compound & space group & method & cell volume V [Å³] & number of atoms in the cell \\
\hline
monoclinic BaHg$_2$Sn$_2$ & C2/m & r2SCAN & 599.4 & 20 \\